{"formula": "Ga12 Ge2 In11 P23", "sg": "P3m1", "xc": "hybrid DFT (HSE06)", "volume of the unit cell (Z = 1) [Å³]": 1099}
{"formula": "lanthanum iridium bromide La2IrBr2", "sg": "P-3m1", "xc": "r2SCAN+rVV10", "volume of the unit cell (Z = 1) [Å³]": 154.8}
{"formula": "W2MoSe6", "sg": "P-6m2", "xc": "r2SCAN+rVV10", "volume of the unit cell (Z = 1) [Å³]": 192.3}
{"formula": "zircon-type ZrSiO4", "xc": "DFT (PBEsol)", "volume of the unit cell (Z = 4) [Å³]": 261.6}
{"formula": "titanium nitride Ti8N11", "sg": "C2/m", "xc": "DFT (r2SCAN)", "volume of the unit cell [Å³]": 416.1, "number of atoms in the cell": 38}
{"formula": "Be1 Hg3 Se2 Te2", "sg": "Pmm2", "xc": "PET-MAD-S 1.6 (machine-learned potential)", "volume of the unit cell (Z = 1) [Å³]": 231.6}
{"formula": "Al2 Br1 Cl6 Li1", "sg": "Cc", "xc": "r2SCAN+rVV10", "volume of the unit cell (Z = 4) [Å³]": 1145}
{"formula": "lithium lead fluoride LiPbF3", "sg": "R-3c", "xc": "DFT (r2SCAN)", "volume of the unit cell (hexagonal axes, 30 atoms) [Å³]": 355.8}